## rhombohedral CaBiO3 (R3, No. 146)
r²SCAN results
effective mass of electrons in the (001) plane: 5.7 m_0
electron effective mass along the c axis: 3.9 m_0

## tetragonal V4MoPt5 (P4/mmm, No. 123), (110) surface plane, 7.6 Å film
r²SCAN results
DOS within ~0.2 eV of EF: 1.086 states/eV per atom

## rhombohedral LaHfAs2 (R-3m, No. 166)
MACE-MPA-0 (machine-learned potential) results
lowest Γ-point phonon frequency excluding acoustic modes (imaginary reported as negative): 89.86 cm-1

## trigonal CaNbSbO6 (P-31c, No. 163)
r²SCAN results
energy above the convex hull: 68 meV/atom
cohesive energy per atom: 5.65 eV per atom
density ρ: 4.83 g cm⁻³
E_form (SOC): -2.526 eV per atom

## Fm-3m ScSb(100) on Pnma CaH2(001)
r2SCAN+rVV10 results
minimum distance across the interface d_min: 1.99 Å
interface dipole Δ: 1.64 eV

## hexagonal PrPtSb (P6_3mc, No. 186)
r²SCAN results
electron-phonon interaction constant λel-ph: 0.29
Σλ_ν/λ for the three lowest phonon branches (ν = 1–3): 39 %
superconducting transition temperature neglecting 4f magnetic moments: 0.00 K
anisotropic superconducting Tc neglecting 4f magnetic moments: 0.00 K
renormalized Sommerfeld coefficient γ0(1 + λep): 2.3 mJ/(K² mol of formula units)
N(EF) for both spins: 0.26 per eV per atom

## monoclinic Sr2V2O7 (C2/m, No. 12), H_i defect
r2SCAN with HSE06 band edges results
ZPL (h⁺ capture at q = 0): 3.42 eV
Franck–Condon relaxation energy on hole trapping by the 0 charge state: 0.98 eV
luminescence band maximum for radiative capture of a hole by the defect with charge 0: 2.44 eV
luminescence band width at 300 K for capture of a hole by the defect with charge 0: 0.71 eV

## Sc2Nb3Si4 (Pnma)
r²SCAN results
mean Bader charge on scandium atoms: 1.53 e
mean Bader charge on niobium atoms: 0.76 e
mean Bader charge on silicon atoms: -1.33 e

## Ag (111) [Fm-3m]/BiVO4 (001) [Pbcn]
r2SCAN+rVV10 with HSE06 band edges results
remark: this method failed a lab check: a barrier's change between two metals on one substrate
φBp: 3.17 eV

## monoclinic AsPTe3 (Cm, No. 8)
rVV10 results
lowest Γ-point phonon frequency excluding acoustic modes (imaginary reported as negative): 37.46 cm-1

## orthorhombic RhAuAl2 (Cmme, No. 67), (110) surface plane
r²SCAN results
E_vac − EF: 5.01 eV

## PdSiF6 (R-3)
r²SCAN results
elastic stiffness constant C15: -20.0 GPa

## tetragonal SrTiO3 (P4mm, No. 99), (100) surface plane, half a plane of TiO2 termination above SrO, from the bulk band edges
r²SCAN results
surface EA: 3.51 eV
experiment: SrTiO3 (Pm-3m): surface electron affinity 3.9 eV

## Ca3AlP3 (P-1)
r2SCAN+rVV10 results
energy above the convex hull: 108 meV/atom
cohesive energy per atom: 4.18 eV per atom
density ρ: 2.28 g cm⁻³

## orthorhombic Ag3(NO3)2(N3) (Cmc2_1, No. 36), mobile electrons
HSE06+SOC results
300 K Seebeck coefficient when doped to 1e+18 carriers per cubic centimeter: -684 μV K⁻¹
300 K Seebeck coefficient when doped to 1e+19 carriers per cubic centimeter: -486 μV K⁻¹
300 K Seebeck coefficient when doped to 1e+20 carriers per cubic centimeter: -287 μV K⁻¹
300 K Seebeck coefficient when doped to 1e+21 carriers per cubic centimeter: -92 μV K⁻¹

## CrPd4, (001)-oriented film, about 8 Å thick
PBEsol+DMFT results
remark: not the ground state
largest paramagnetic-state d-shell local moment at long times: 4.426 μB
highest instantaneous on-site magnetic moment of the d electrons: 4.501 μB

## ordered inverse spinel Zn2SnO4 (P4_122, No. 91)
r²SCAN results
net spin moment: 0.00 μB per atom

## 1L-MoxW1−xTe2 (x = 0.75)/1L-PtTe2
r2SCAN+rVV10 results
interfacial binding energy (Eb): 15.65 meV/Å^2
interface spacing: 3.831 Å
interface dipole Δ: -0.095 eV

## monoclinic ZnInGeAs3 (Cm, No. 8)
HSE06+SOC results
mh* in the heaviest direction: 1.7 m_0
density-of-states mass md* for holes: 0.28 m_0
effective density of states in the valence band at 300 K: 3.8e+18 cm^-3

## rhombohedral Na5CuSb2 (R-3m, No. 166)
HSE06 results
theoretical electronic band gap: 0.95 eV

## orthorhombic BaPdS2 (Cmcm, No. 63), neutral V_S defect
r2SCANh results
total magnetic moment difference (cell with one vacancy minus perfect cell): 0.00 μB

## rhombohedral Bi3Zn2Ta3O14 (R-3m, No. 166)
r²SCAN results
Vzz at the Bi nucleus: 23.9 ×10²¹ V/m²
EFG asymmetry parameter η at the Bi site: 0.28
Bi quadrupolar coupling constant CQ (absolute value): 243 MHz
Bi NQR frequency ν_NQR (highest line): 40.3 MHz
Vzz at the Ta nucleus: -16.6 ×10²¹ V/m²
EFG asymmetry parameter η at the Ta site: 0.76

## tetragonal HgBeSe2 (I-42d, No. 122), Hg_i defect, in the growth that favours it most
r2SCAN with HSE06 band edges results
remark: further charges may be stable
ΔHf (EF = E_VBM + Eg/2): 1.97 eV

## trigonal PdZrF6 (P-31c, No. 163)
r²SCAN results
separation of the two highest valence bands in the VBM spin channel: 0.00 eV

## tetragonal Pd15In4Bi (P4/mmm, No. 123)
r²SCAN results
C_abs/V of a small sphere in water (400–700 nm): 15 μm²/μm³
C_abs/V of a small sphere in water (700–1350 nm): 3.6 μm²/μm³

## pyrite-type MnSe2 (Pa-3, No. 205), on the r2SCAN structure
TASK results
theoretical min. direct gap: 1.37 eV

## spinel Y2MgTe4
r2SCAN+rVV10 results
average frequency weighted by the Y partial VDOS: 131 cm-1
average frequency weighted by the Mg partial VDOS: 214 cm-1
average frequency weighted by the Te partial VDOS: 97 cm-1

## tetragonal Zr2VZnN (P4/mmm, No. 123)
r²SCAN results
imaginary part of the dielectric constant due to interband transitions at 0.5 eV: 31
imaginary part of the dielectric constant due to interband transitions at 0.75 eV: 32
imaginary part of the dielectric constant due to interband transitions at 1 eV: 35
imaginary part of the dielectric constant due to interband transitions at 1.25 eV: 27
imaginary part of the dielectric constant due to interband transitions at 1.5 eV: 22
imaginary part of the dielectric constant due to interband transitions at 2 eV: 28

## Cd2ZnSe2S (Cmc21), Zn vacancy, in the growth that favours it most
r2SCAN+rVV10 with HSE06 band edges results
remark: further charges may be stable
ΔHf (EF = E_VBM + Eg/2): 1.56 eV

## tetragonal EuPtGe3 (I4mm, No. 107)
r²SCAN results
CIE L*: 77
CIE a*: 3
b*: 1
CIE 1976 a,b chroma: 3

## hexagonal YHfNi4Ga2 (P-6m2, No. 187)
r2SCAN+rVV10 results
E_form: -0.57 eV per atom

## CdHgZn2Se4 (Cm), -1% uniaxial strain along [100]
r²SCAN results
strain energy: 0.445 meV/atom
σ_uniaxial (tensile > 0): -0.553 GPa